Calculated properties

A self-trapped electron in Cd8Te7Se in F-43m was studied in r2SCAN+rVV10 (remark: no self-trapped carrier was found), where its trapping energy E_trap equals 0.00 eV. A self-trapped hole in C₂₀H₁₄N₂O₂ in P1̄ was studied in r2SCAN+rVV10 (remark: no self-trapped carrier was found), where its trapping energy E_trap equals 0.00 eV. Within r2SCAN meta-GGA, a self-trapped hole in NaY(PO₄)F in C2/m is found to have a trapping energy E_trap of 1.09 eV, an energy level above the valence band maximum of 2.67 eV and a lattice deformation energy of 1.58 eV. A self-trapped electron in Ca₂Ti₃O₈ in C2/m was studied in r2SCAN meta-GGA, where its trapping energy E_trap equals 0.53 eV, its trap level below the conduction band edge equals 1.41 eV and its lattice deformation energy equals 0.88 eV. A self-trapped hole in MgSnSb₂ in I4̄2d was studied in r2SCAN+rVV10 (remark: no self-trapped carrier was found), where its trapping energy E_trap equals 0.00 eV. A self-trapped electron in LiMg₂RuH₇ in P6₃/mmc was studied in r2SCAN meta-GGA (remark: no self-trapped carrier was found), where its trapping energy E_trap equals 0.00 eV. A self-trapped electron in KCuZrS₃ in Cmcm was studied in r2SCAN meta-GGA (remark: no self-trapped carrier was found), where its trapping energy E_trap equals 0.00 eV. A self-trapped electron in MgCd2S3 in Imm2 was studied in r2SCAN meta-GGA (remark: no self-trapped carrier was found), where its trapping energy E_trap equals 0.00 eV. A self-trapped hole in Zr3Sn2Se8 in C2/m was studied in r2SCAN+rVV10 (remark: no self-trapped carrier was found), where its trapping energy E_trap equals 0.00 eV. A self-trapped electron in LaOS in Cmce was studied in r2SCAN meta-GGA, where its trapping energy E_trap equals 0.93 eV, its trap level below the conduction band edge equals 2.25 eV and its lattice deformation energy equals 1.32 eV. A self-trapped electron in Ca₅P₈ in C2/m was studied in r2SCAN meta-GGA (remark: no self-trapped carrier was found), where its trapping energy E_trap equals 0.00 eV. A self-trapped electron in Li4Ta3NbO12 in R3 was studied in r2SCAN meta-GGA, where its trapping energy E_trap equals 0.65 eV, its trap level below the conduction band edge equals 1.52 eV, its lattice deformation energy equals 0.87 eV and its hopping activation energy E_a equals 0.19 eV.